In6KPt (P4/mmm), (102) slab by r2SCAN meta-GGA => work function 3.77 eV
FeNi3Pt3 (R3m), (11-20) slab, film thickness 5.3 Å by r2SCAN meta-GGA => work function 4.80 eV
InLaNi5 (P6_3/mmc), (10-10) slab by r2SCAN meta-GGA => work function 4.16 eV
ZrPd2 (Immm), (013) surface by r2SCAN+rVV10 => work function 4.16 eV
BRh6Ti2 (Fm-3m), (311) slab by r2SCAN meta-GGA => work function 4.42 eV
σ-AlTa2 (P4_2/mnm), (201) slab by r2SCAN meta-GGA => work function 3.99 eV
Ni3Si (I4/mmm), (100) surface, 7.0 Å film by r2SCAN meta-GGA => work function 4.76 eV
CoNi5 (P4/mmm), (001) slab, top layer Ni, then Co by r2SCAN meta-GGA => work function 4.58 eV
Co4ZnZr (F-43m), (111) slab, top layer Zn, then Co by r2SCAN meta-GGA => work function 4.63 eV
BaPt2 (Fd-3m), (111) surface by r2SCAN meta-GGA => work function 2.42 eV
Mg2Ta2Mo3N8 (Cmcm), (102) surface by r2SCAN meta-GGA => work function 3.50 eV
DyCu4Ag (F-43m), (100) surface, ending in half a plane of Cu over Ag by r2SCAN meta-GGA => work function 4.16 eV